Computed values

Mg2PdZnGa [P21/m] by r²SCAN => 400–700 nm absorption cross section per volume of a sphere in water in the small-particle limit 14 μm²/μm³, 700–1350 nm absorption cross section per volume of a sphere in water in the small-particle limit 3.4 μm²/μm³
Pd2NiCo [#187] by r²SCAN => calculated density 10.44 g/cm³, energy relative to competing phases 117 meV per atom, cohesive energy per atom 4.30 eV per atom
Hf2YF11 [#72], at T = 300 K by r²SCAN => κ_L,a 1.7 W/(m·K), lattice thermal conductivity along the b axis 1.5 W/(m·K), lattice thermal conductivity along the c axis 0.98 W/(m·K)
Tutton salt Tl2Cu(SO4)2·6H2O by HSE => calculated electronic band gap 4.3 eV